Ba2CuTe2F2 (P-4m2); r²SCAN+rVV10; electrons per atom (filled shells, Ba 5p): 6.0; band centre from the Fermi level (filled shells, Ba 5p): -12.62 eV; electrons per atom (filled shells, Cu 3d): 9.7; band centre from the Fermi level (filled shells, Cu 3d): -2.66 eV; electrons per atom (filled shells, Te 5s): 1.8; band centre from the Fermi level (filled shells, Te 5s): -10.49 eV
Co5AlO8 (R-3m); r²SCAN+U; mean Bader basin volume (Co): 8.6 Å³; mean Bader basin volume (Al): 3.1 Å³; mean Bader basin volume (O): 10.8 Å³
WMo2Cr3 (Cmmm); DFT (r2SCAN); states at Fermi level with spin-orbit coupling: 0.46 per eV per atom
C4H12BN (P-1); r²SCAN+rVV10; energy above hull: 164 meV/atom; cohesive energy: 4.09 eV/atom; density: 1.09 g/cm³
Ag4SeF2 (I4/mmm); rev-vdW-DF2; energy of formation: -0.5 eV/atom
Rh6Ga5Ge (Cmmm); DFT (r2SCAN); electrons per atom (filled shells, Rh 4d): 8.4; band centre from the Fermi level (filled shells, Rh 4d): -3.12 eV; electrons per atom (filled shells, Ga 4s): 1.0; band centre from the Fermi level (filled shells, Ga 4s): -8.09 eV; electrons per atom (filled shells, Ga 4p): 2.0; band centre from the Fermi level (filled shells, Ga 4p): -4.86 eV
LaB2C2 (P4/mbm), dilute Sb solute; DFT (r2SCAN) (remark: it replaces La; with a chemical potential of -1.74 eV for the replaced atom); heat of solution from its element: 3.93 eV
potassium disulfide (P-62m); r²SCAN+rVV10 and r²SCAN; electron Frohlich coupling: 2.69; electron polaron binding: 72 meV; electron polaron mass: 1.1 m_e; hole Frohlich coupling: 4.67; hole polaron binding: 128 meV; mean longitudinal polar phonon: 25 meV
Hf5Ru6Sn (Immm); DFT (r2SCAN); nearest neighbours (Hf–Ru): 2.77 Å; nearest neighbours (Ru–Sn): 2.81 Å
Sc2CoIn (102) surface (P4/mmm), outermost layer Sc, subsurface CoIn; DFT (r2SCAN); surface energy: 1.4 J/m2
In5P3SO2 (Pmm2); DFT (r2SCAN); volume: 25 Å³/atom
WCo2Al3 (P4/mmm); DFT-LDA; lowest optical phonon at the zone centre (negative if imaginary): 98.75 cm⁻¹